Simulation summary

When AgAuB₂S₄ [I4̄, tetragonal] is calculated with r2SCAN, the volume of the unit cell (16 atoms) is 256.8 Å³. When In₂MgSe₄ [P4̄2m, tetragonal] is calculated with B3LYP, the volume of the unit cell is 212.6 Å³ and the number of atoms in the cell is 7. We ran PET-OMAD-S (machine-learned potential) on rhombohedral KNbO₃ [R3m, rhombohedral] and found that its unit cell volume (hexagonal axes, Z = 3) is 193.1 Å³ and its volume per atom is 12.87 Å³. When Ag₄GaInZn₂ [Cmmm, orthorhombic] is calculated with PBEsol, the unit-cell volume is 265.3 Å³ and the number of formula units Z is 2.